Simulation summary

When Ge₂S₂SeTe in Cm, #8 is calculated with rev-vdW-DF2, the cell volume V (12 atoms) is 276.5 Å³ and the volume per atom is 23.04 Å³.
When gupeiite (Fe₃Si) is calculated with PBEsol, the unit cell volume (16 atoms) is 169.0 Å³ and the volume per atom is 10.56 Å³.
We ran PBEsol on SiSn in F-43m, #216 and found that its volume of the conventional unit cell is 215.8 Å³ and its number of atoms in the cell is 8.
When FePtPd₆ in P4/mmm, #123 is calculated with SevenNet-l3i5 (machine-learned potential), the unit cell volume is 120.0 Å³, the number of atoms in the cell is 8 and the volume per atom is 15.01 Å³.
We ran r²SCAN on orthorhombic PtSi in Pnma and found that its cell volume V is 120.6 Å³ and its number of formula units Z is 4.
When Cd₄ZnS₅ in I-4m2, #119 is calculated with Stillinger-Weber (force field), the unit-cell volume is 474.2 Å³ and the number of formula units Z is 2.
When GeI₂O₆F₂ in P2₁, #4 is calculated with r2SCAN+rVV10, the volume of the unit cell is 291.3 Å³ and the number of atoms in the cell is 22.
When TiW₅Cu₂ in P-4m2, #115 is calculated with PBEsol, the unit cell volume (Z = 1) is 117.2 Å³ and the volume per atom is 14.65 Å³.
When TiNb₂CoIr₂Al₆ in Cmmm, #65 is calculated with r²SCAN, the cell volume (24 atoms) is 349.9 Å³.
When Pt₁₂Ni₂Ru in I4/m, #87 is calculated with SevenNet-0 (machine-learned potential), the volume of the conventional unit cell (30 atoms) is 449.4 Å³.
When Sn₃Ge₇ in I-4m2, #119 is calculated with r²SCAN, the cell volume V (20 atoms) is 527.4 Å³ and the volume per atom is 26.37 Å³.
We ran r²SCAN on La₄₇Ni₁₅ZnC in Cm, #8 and found that its volume of the conventional unit cell is 3850 Å³ and its number of formula units Z is 2.
We ran r²SCAN on Au₃Li in Fmmm, #69 and found that its conventional cell volume (16 atoms) is 262.7 Å³.
We ran MACE-MPA-0 (machine-learned potential) on MnCo₄Pt in P2/m, #10 and found that its volume of the unit cell is 74.41 Å³ and its number of atoms in the cell is 6.
When NiCu₃ in R-3m, #166 is calculated with LDA, the cell volume V (hexagonal axes, 12 atoms) is 127.4 Å³.
When TiPd₃ in I4/mmm, #139 is calculated with PET-OMAD-S (machine-learned potential), the volume of the unit cell is 116.3 Å³ and the number of atoms in the cell is 8.
We ran r²SCAN on SrCaAlTaO6 in F-43m and found that its unit cell volume is 461.8 Å³, its number of atoms in the cell is 40 and its volume per atom is 11.54 Å³.
We ran HSE06+D3 on cubic perovskite EuTiO₃ and found that its cell volume is 57.50 Å³ and its number of formula units Z is 1.
When Ti₂VPt in Fm-3m, #225 is calculated with PET-OMat-S (machine-learned potential), the conventional cell volume is 242.9 Å³ and the number of formula units Z is 4.
We ran r²SCAN on A15 Nb₃Ir and found that its cell volume V (8 atoms) is 136.3 Å³ and its volume per atom is 17.04 Å³.
We ran r²SCAN on NiAg₈In₅ in Amm2, #38 and found that its unit cell volume (Z = 2) is 520.3 Å³.
We ran r2SCAN+rVV10 on MgHgCd2S4 in I-42m and found that its unit cell volume (16 atoms) is 391.7 Å³.
When Nb₂VMn₃ in P4/mmm, #123 is calculated with HSE06, the unit cell volume (Z = 1) is 79.54 Å³.
We ran PBEsol on TiTa₃Nb₂Ru₆ in P4mm, #99 and found that its cell volume V is 183.7 Å³, its number of formula units Z is 1 and its volume per atom is 15.31 Å³.
We ran r²SCAN on MgOsO₄ in Cmmm, #65 and found that its unit cell volume (12 atoms) is 130.0 Å³ and its volume per atom is 10.83 Å³.
When SrBaO₂ in I4₁/amd, #141 is calculated with optB88-vdW, the unit cell volume is 311.9 Å³, the number of formula units Z is 4 and the volume per atom is 19.49 Å³.
When LuYCo₆B₄ in P6/mmm, #191 is calculated with r²SCAN, the unit cell volume is 127.0 Å³ and the number of atoms in the cell is 12.
We ran PET-OMat-S (machine-learned potential) on grattarolaite (Fe₃PO₇) in R3m, #160 (remark: not the ground state) and found that its volume of the unit cell (hexagonal axes, Z = 3) is 400.7 Å³.
When Sc5Ga3 in P63/mcm is calculated with BLYP, the conventional cell volume is 353.1 Å³ and the number of formula units Z is 2.
When EuSnN₂ in P3m1, #156 is calculated with PBE, the unit cell volume is 73.50 Å³, the number of atoms in the cell is 4 and the volume per atom is 18.38 Å³.
We ran r²SCAN on Mo₃B in Cmcm, #63 and found that its volume of the conventional unit cell is 210.2 Å³, its number of formula units Z is 4 and its volume per atom is 13.14 Å³.
We ran r²SCAN on Fe₃Al₁₃ in R3c, #161 and found that its unit cell volume (hexagonal axes, Z = 6) is 1370 Å³.